Calculated properties

AgScO₂ (0001) deposited on zinc-blende BN (110) | r2SCAN+rVV10 with HSE06 band edges | E_v(film) - E_v(substrate) 2.52 eV | E_c(film) - E_c(substrate) 0.25 eV
InGaN₂ (100) [wurtzite (11-20)] deposited on V₂Se₉ (110) | r2SCAN+rVV10 with HSE06 band edges | E_v(film) - E_v(substrate) -0.225 eV | E_c(film) - E_c(substrate) -0.165 eV
BaF₂ (111) deposited on Ag₂BaS₂ (0001) | r2SCAN+rVV10 with HSE06 band edges | E_v(film) - E_v(substrate) -3.72 eV | E_c(film) - E_c(substrate) 3.13 eV
InSe (0001) (P6₃/mmc) deposited on KAgO (110) | r2SCAN+rVV10 with HSE06 band edges | E_v(film) - E_v(substrate) -0.74 eV | E_c(film) - E_c(substrate) -2.58 eV
F-43m BeS(110) on P42/nmc HfO2(001) | r2SCAN+rVV10 with HSE06 band edges | E_v(film) - E_v(substrate) 2.27 eV | E_c(film) - E_c(substrate) 0.05 eV
F-43m GaN(110) on Amm2 BaTiO3(010) | r2SCAN+rVV10 with HSE06 band edges | E_v(film) - E_v(substrate) 1.69 eV | E_c(film) - E_c(substrate) 1.18 eV
6H SiC (0001)B deposited on GaS (0001) | r2SCAN+rVV10 with HSE06 band edges | E_v(film) - E_v(substrate) 0.88 eV | E_c(film) - E_c(substrate) 1.52 eV
Cu₂ZnGeS₄ (001) deposited on SrWO₄ (001) | r2SCAN+rVV10 with HSE06 band edges | E_v(film) - E_v(substrate) 3.42 eV | E_c(film) - E_c(substrate) -0.87 eV
ZnO (0001)A deposited on AgScSe₂ (101̄0) | r2SCAN+rVV10 with HSE06 band edges | E_v(film) - E_v(substrate) -1.91 eV | E_c(film) - E_c(substrate) -0.737 eV
Sr₃As₄ (010) deposited on tetragonal BaTiO₃ (110) | r2SCAN+rVV10 with HSE06 band edges | E_v(film) - E_v(substrate) 3.07 eV | E_c(film) - E_c(substrate) 0.911 eV
Sc₂Te₃ (001) deposited on SiSe₂ (010) | r2SCAN+rVV10 with HSE06 band edges | E_v(film) - E_v(substrate) 2.11 eV | E_c(film) - E_c(substrate) -0.22 eV
ScNiBi (110) deposited on Mg₂Si (110) | r2SCAN+rVV10 with HSE06 band edges | E_v(film) - E_v(substrate) 0.68 eV | E_c(film) - E_c(substrate) 0.35 eV
MgTe₂ (100) deposited on BaSiF₆ (101̄0) | r2SCAN+rVV10 with HSE06 band edges | E_v(film) - E_v(substrate) 5.76 eV | E_c(film) - E_c(substrate) -2.81 eV
P-4m2 CdZnTe2(001) [zincblende (100)] on I-42d AgInTe2(001), fit 4 | r2SCAN+rVV10 (remark: not checked against measurements) | E_v(film) - E_v(substrate) -0.30 eV | E_c(film) - E_c(substrate) 0.43 eV
TlBr (110) deposited on SnO₂ (110) | r2SCAN+rVV10 with HSE06 band edges | E_v(film) - E_v(substrate) 1.77 eV | E_c(film) - E_c(substrate) 0.77 eV
In₂Ge₂O₇ (010) deposited on MgPdF₆ (213̄2̄) | r2SCAN+rVV10 with HSE06 band edges | E_v(film) - E_v(substrate) 2.38 eV | E_c(film) - E_c(substrate) 2.02 eV
CdCl₂ (0001) deposited on Bi₂Te₃ (0001) | r2SCAN+rVV10 with HSE06 band edges | E_v(film) - E_v(substrate) -3.41 eV | E_c(film) - E_c(substrate) 1.19 eV
CuInTe₂ (110) deposited on ZnTe (110) | r2SCAN+rVV10 with dielectric-dependent hybrid r2SCAN band edges | E_v(film) - E_v(substrate) 0.60 eV
GaSb (100) deposited on ZrS₂ (0001) | r2SCAN+rVV10 with HSE06 band edges | E_v(film) - E_v(substrate) 1.60 eV | E_c(film) - E_c(substrate) 0.54 eV
t-ZrO₂ (100) deposited on HfSe₃ (001), fit 2 | r2SCAN+rVV10 with HSE06 band edges | E_v(film) - E_v(substrate) -0.728 eV | E_c(film) - E_c(substrate) 4.14 eV
GeS (100) deposited on SrCuAs (0001) | r2SCAN+rVV10 with HSE06 band edges | E_v(film) - E_v(substrate) -1.59 eV | E_c(film) - E_c(substrate) -0.42 eV
C2/m CuNbO3(110) on F-43m InSb(100) | r2SCAN+rVV10 with HSE06 band edges | E_v(film) - E_v(substrate) -2.04 eV | E_c(film) - E_c(substrate) 0.110 eV
NaO (0001) deposited on InGaN₂ (100) [wurtzite (11-20)] | r2SCAN+rVV10 with HSE06 band edges | E_v(film) - E_v(substrate) -1.29 eV | E_c(film) - E_c(substrate) 1.09 eV
GeSb₂Te₄ (0001) deposited on ScAl₃N₄ (010) [wurtzite (11-20)] | r2SCAN+rVV10 with HSE06 band edges | E_v(film) - E_v(substrate) 1.40 eV